DFT results

## MnFeNi2 in R3m
HSE06 results
remark: doubtful: the result may owe much to the strain of another method's geometry; another spin order may be lower
total magnetization: 7.87 μB per formula unit

## ZnMgO₂ in I4₁/amd
r2SCAN+rVV10 results
total magnetization: 0.00 μB per formula unit

## AlRuO₄ in P2₁/c
PBEsol results
remark: other calculations of this phase find no net moment
total magnetization: 0.68 μB per formula unit

## PbSbF₅ in Imm2
r2SCAN+rVV10 results
total magnetization: 0.00 μB per formula unit